Calculated properties

* BaCo<sub>2</sub>(PO<sub>4</sub>)<sub>2</sub> (R-3): r²SCAN+U unit cell volume (hexagonal axes, Z = 3) 475.8 Å³, volume per atom 12.20 Å³
* AgAlTe<sub>2</sub> (I-42d): r²SCAN+rVV10 unit cell volume 483.8 Å³, number of atoms in the cell 16
* Sc<sub>2</sub>S<sub>3</sub> (R-3): PET-OMAD-S (machine-learned potential) unit cell volume (hexagonal axes) 632.5 Å³, number of atoms in the cell 30
* LaV<sub>4</sub>Al<sub>8</sub> (I4/mmm): GGA-PBE cell volume V (26 atoms) 443.8 Å³
* In<sub>3</sub>PSb<sub>2</sub> (P3m1): r²SCAN+SOC unit cell volume (6 atoms) 191.5 Å³
* NdPtSn (P-62m): PET-OMat-S (machine-learned potential) volume of the unit cell 209.8 Å³, number of formula units Z 3
* MoSn<sub>2</sub>S<sub>6</sub> (C2/m): rev-vdW-DF2 volume of the unit cell (18 atoms) 386.0 Å³, volume per atom 21.45 Å³
* Ba<sub>2</sub>Ag<sub>2</sub>Te<sub>3</sub> (C2/m): r²SCAN unit-cell volume (28 atoms) 949.2 Å³
* WMoSn (I4/mmm): HSE unit-cell volume 221.6 Å³, number of atoms in the cell 12, volume per atom 18.46 Å³
* Ag1 Al1 O8 W2 (C2/c, monoclinic): GGA-PBEsol volume of the conventional unit cell 534.8 Å³, number of formula units Z 4
* Cs<sub>4</sub>Au<sub>7</sub>Sn<sub>2</sub> (R-3m): GGA-PBEsol unit-cell volume (hexagonal axes) 1193 Å³, number of formula units Z 3
* Ti2PdCoZn2In2 (P-4m2): LDA unit cell volume 117.7 Å³, number of atoms in the cell 8